First-principles data

HSE06 run on Ti₂I₃Br₃ (space group No. 6) finished: calculated band gap Eg = 2.2 eV
r²SCAN run on NbTl₂RbSe₄ (space group No. 121), 1 GPa finished: lowest ω_opt(Γ) (< 0 if imaginary) = 25.32 cm^-1
r²SCAN run on SnAgLiCl₆ (space group No. 163), Sn-119 Moessbauer spectrometry finished: Sn isomer shift relative to CaSnO₃ or SnO₂ = 0.76 mm/s, Sn quadrupole splitting = -0.04 mm/s, Vzz at the Sn nucleus = 0.45 ×10²¹ V/m², electric field gradient asymmetry η at the tin nucleus = 0.00
PBEsol run on Ti2SiC (space group P4/mmm), +0.5% uniaxial strain along [100] finished: lowest ω_opt(Γ) (< 0 if imaginary) = 47.75 cm^-1
r2SCAN+rVV10 run on AlSi₂Bi (space group No. 1) finished: calculated density = 5.28 g/cc, energy above the convex hull of competing phases = 65 meV atom⁻¹, cohesive energy (E_coh) = 3.92 eV atom⁻¹, total DOS at the Fermi energy = 0.19 per eV per atom
r²SCAN run on ZnCa₂SrO₄ (space group No. 63) finished: hydrostatic pressure coefficient of the energy gap = 46.3 meV/GPa, calculated V(dE_g/dV) = -4.93 eV, calculated volume deformation potential of the minimum direct band gap = -4.93 eV, bulk modulus = 107 GPa
HSE06 run on BeSiAsP (space group Cc), Li on Be's site finished: acceptor ionization energy (0/-) = 0.05 eV, (0/-) level's depth below the conduction band minimum = 1.66 eV
r2SCAN+U+rVV10 run on CrAlO₂Cl₂ (space group No. 25) finished: hole eff. mass (b direction) = 0.47 m0